{"compound": "MnNiTl2O6", "space_group": "R3, no. 146", "method": "HSE06", "unit cell volume (hexagonal axes) [Å³]": 333.0, "number of formula units Z": 3, "volume per atom [Å³]": 11.10}
{"compound": "TiAgS2", "space_group": "C2/m, no. 12", "method": "MACE-MPA-0 (machine-learned potential)", "cell volume V (16 atoms) [Å³]": 311.5, "volume per atom [Å³]": 19.47}
{"compound": "In2O2(CO3)", "space_group": "Cm", "method": "r2SCAN", "cell volume V [Å³]": 197.9, "number of formula units Z": 2}
{"compound": "NbOTe", "space_group": "Cmmm, no. 65", "method": "PET-OMat-S (machine-learned potential)", "unit-cell volume (12 atoms) [Å³]": 230.3}
{"compound": "CoFe8", "space_group": "I4/mmm", "method": "r2SCAN", "cell volume (18 atoms) [Å³]": 178.5, "volume per atom [Å³]": 9.918}
{"compound": "rock-salt KCl", "space_group": "Fm-3m", "method": "PBE", "cell volume V (8 atoms) [Å³]": 259.9}
{"compound": "half-Heusler MgCuBi", "space_group": "F-43m", "method": "r2SCAN+rVV10", "conventional cell volume (Z = 4) [Å³]": 253.9}
{"compound": "Hg2La3", "space_group": "I4/mmm, no. 139", "method": "r2SCAN", "unit cell volume [Å³]": 306.8, "number of atoms in the cell": 10}
{"compound": "Zr2GeN4", "space_group": "Pnma", "method": "r2SCAN", "cell volume [Å³]": 357.6, "number of formula units Z": 4}
{"compound": "Hf2Ag", "space_group": "I4/mmm", "method": "PET-OMat-S (machine-learned potential)", "volume of the conventional unit cell [Å³]": 124.5, "number of atoms in the cell": 6, "volume per atom [Å³]": 20.74}
{"compound": "HfZrCaPbO6", "space_group": "F-43m, no. 216", "method": "SevenNet-l3i5 (machine-learned potential)", "unit cell volume (Z = 4) [Å³]": 576.1, "volume per atom [Å³]": 14.40}
{"compound": "PdF3 (palladium(II,IV) fluoride)", "space_group": "R-3, no. 148", "method": "r2SCAN", "unit-cell volume (hexagonal axes) [Å³]": 308.2, "number of formula units Z": 6, "volume per atom [Å³]": 12.84}
{"compound": "Pt3NiRu4P4", "space_group": "P-43m, no. 215", "method": "r2SCAN", "volume of the unit cell (Z = 1) [Å³]": 168.5}
{"compound": "TiAl2BaO6", "space_group": "P4/mmm, no. 123", "method": "MACE-MPA-0 (machine-learned potential)", "cell volume V (Z = 1) [Å³]": 106.5, "volume per atom [Å³]": 10.65}
{"compound": "ordered AgI0.75Cl0.25", "space_group": "Pm-3m, no. 221", "method": "PBE", "cell volume V [Å³]": 221.5, "number of atoms in the cell": 8}
{"compound": "HgKF3", "space_group": "R3m, no. 160", "method": "r2SCAN", "conventional cell volume (hexagonal axes) [Å³]": 290.1, "number of formula units Z": 3}
{"compound": "Dy2PrTl3Te6", "space_group": "C2/m, no. 12", "method": "r2SCAN+rVV10", "cell volume V (24 atoms) [Å³]": 833.3}
{"compound": "AgLaMgSi2", "space_group": "I-4m2, no. 119", "method": "PET-OMAD-S (machine-learned potential)", "cell volume (10 atoms) [Å³]": 197.6}
{"compound": "BiSbTe2S", "space_group": "P2/m, no. 10", "method": "HSE06+D3(BJ)", "volume of the unit cell (10 atoms) [Å³]": 285.4}
{"compound": "CrZn2S4", "space_group": "Aem2, no. 39", "method": "rev-vdW-DF2", "unit cell volume (Z = 4) [Å³]": 584.4}
{"compound": "Mg2BaGe2", "space_group": "I4/mmm, no. 139", "method": "r2SCAN", "unit-cell volume [Å³]": 246.6, "number of atoms in the cell": 10, "volume per atom [Å³]": 24.66}
{"compound": "MgSnN2 (magnesium tin nitride)", "space_group": "R3m, no. 160", "method": "PBEsol", "unit cell volume (hexagonal axes) [Å³]": 168.8, "number of atoms in the cell": 12}
{"compound": "SnInPd3Se2", "space_group": "R-3m, no. 166", "method": "HSE06", "unit cell volume (hexagonal axes, Z = 3) [Å³]": 418.8}
{"compound": "Al4PAs2Sb", "space_group": "R3m, no. 160", "method": "SCAN", "cell volume V (hexagonal axes) [Å³]": 569.2, "number of formula units Z": 3}
{"compound": "Mg2TeH2", "space_group": "I4/mmm, no. 139", "method": "PBEsol", "unit-cell volume [Å³]": 144.2, "number of formula units Z": 2, "volume per atom [Å³]": 14.42}
{"compound": "Ba2SrTi3O9", "space_group": "P-3m1", "method": "rigid-ion Morse (force field)", "cell volume [Å³]": 188.7, "number of atoms in the cell": 15, "volume per atom [Å³]": 12.58}
{"compound": "YHBr2", "space_group": "P63/mmc", "method": "rVV10", "unit cell volume [Å³]": 179.0, "number of atoms in the cell": 8, "volume per atom [Å³]": 22.37}
{"compound": "KDySiO4", "space_group": "Pnma", "method": "r2SCAN", "cell volume V [Å³]": 403.2, "number of atoms in the cell": 28, "volume per atom [Å³]": 14.40}
{"compound": "Be2Si2As3P", "space_group": "Pm", "method": "rSCAN", "conventional cell volume [Å³]": 147.6, "number of atoms in the cell": 8}
{"compound": "OsSb3", "space_group": "Im-3, no. 204", "method": "PBEsol", "conventional cell volume [Å³]": 807.0, "number of atoms in the cell": 32, "volume per atom [Å³]": 25.22}
{"compound": "Cd(OH)2 (cadmium(II) hydroxide)", "space_group": "P31m, no. 157", "method": "r2SCAN+D3", "volume of the conventional unit cell [Å³]": 149.2, "number of formula units Z": 3}
{"compound": "Bi2Se2Te", "space_group": "Cm, no. 8", "method": "HSE06+D3(BJ)", "unit-cell volume [Å³]": 288.4, "number of atoms in the cell": 10}